DFT results

compound & space group & functional & remark & result \\
\hline
Y2Ir6B & Fm-3m & r2SCAN & - & volume of the unit cell 551.9 Å³; number of atoms in the cell 36 \\
LaGa$_2$ & #191 & PET-OMAD-S (machine-learned potential) & - & volume of the unit cell (3 atoms) 68.94 Å³ \\
orthorhombic lanthanum ferrite & - & PBE+U & - & volume of the unit cell (Z = 4) 250.8 Å³ \\
Al$_2$PAs & #156 & LDA & - & volume of the unit cell 253.7 Å³; number of formula units Z 3 \\
Li3NiCoMnO6 & C2 & rVV10 & - & volume of the unit cell 207.1 Å³; number of atoms in the cell 24 \\
SbAsTe3 & P1 & PBEsol & - & volume of the unit cell (Z = 4) 622.8 Å³ \\
Y3Pt4Si4 & Immm & r2SCAN & - & volume of the unit cell 408.3 Å³; number of formula units Z 2 \\
ordered Ta$_{0.5}$Nb$_{0.5}$N & #156 & MACE-MPA-0 (machine-learned potential) & - & volume of the unit cell 51.03 Å³; number of atoms in the cell 4; volume per atom 12.76 Å³ \\
BaCeAu$_4$Ge$_4$ & #99 & r2SCAN & - & volume of the unit cell 217.3 Å³; number of atoms in the cell 10; volume per atom 21.73 Å³ \\
MoCu & #129 & PBEsol & - & volume of the unit cell (4 atoms) 54.68 Å³ \\
Mg$_3$HgN$_2$O & #123 & r2SCAN & - & volume of the unit cell 82.92 Å³; number of formula units Z 1 \\
Er$_2$Zr$_3$Sn$_4$ & #14 & r2SCAN & - & volume of the unit cell 439.4 Å³; number of formula units Z 2; volume per atom 24.41 Å³ \\
LiCoC2O6 & R-3 & PBEsol & - & volume of the unit cell (hexagonal axes, Z = 3) 254.5 Å³; volume per atom 8.483 Å³ \\
MnPdNi$_6$ & #187 & PET-OMat-S (machine-learned potential) & - & volume of the unit cell 93.57 Å³; number of formula units Z 1 \\
ZrPdGe & #186 & HSE06 & - & volume of the unit cell (6 atoms) 105.6 Å³ \\
Zn4Si4Bi6SbP & P1 & r2SCAN & - & volume of the unit cell 454.0 Å³; number of formula units Z 1 \\
Pd$_3$Ni$_2$AgIn$_2$ & #160 & PBEsol & - & volume of the unit cell (hexagonal axes) 360.2 Å³; number of formula units Z 3; volume per atom 15.01 Å³ \\
CrMnCoSi & #216 & r2SCAN & doubtful & volume of the unit cell 197.7 Å³; number of formula units Z 4 \\
Ta$_2$Pd$_3$Au$_4$ & #12 & PBEsol & - & volume of the unit cell 287.9 Å³; number of atoms in the cell 18 \\
Zr$_2$SiO$_6$ & #13 & r2SCAN & - & volume of the unit cell 430.9 Å³; number of formula units Z 4 \\
La$_2$TiFeO$_6$ & #123 & MACE-MPA-0 (machine-learned potential) & - & volume of the unit cell (10 atoms) 123.6 Å³ \\
Co$_2$PdNi$_9$ & #123 & SevenNet-0 (machine-learned potential) & - & volume of the unit cell (12 atoms) 134.9 Å³ \\
Ba7Bi8O24 & R32 & r2SCAN & - & volume of the unit cell (hexagonal axes) 1935 Å³; number of formula units Z 3; volume per atom 16.54 Å³ \\
Sr$_2$CaNBi & #123 & BLYP+D3 & - & volume of the unit cell 134.7 Å³; number of atoms in the cell 5 \\